Formula	Symmetry	Method	Result
intermetallic Mg4HfAu5	P4/mmm, No. 123	r2SCAN	energy above hull 19 meV/atom; cohesive energy 3.62 eV/atom; states at Fermi level 0.34 per eV per atom; unenhanced Sommerfeld coefficient 8.1 mJ/(mol K²); density 11.72 g/cm³; formation energy with spin-orbit coupling -0.598 eV/atom
Ti2Cr2AlC3	P63/mmc	r2SCAN	energy above hull 0.0 meV/atom; states at Fermi level 0.20 per eV per atom; unenhanced Sommerfeld coefficient 3.84 mJ/(mol K²); density 4.96 g/cm³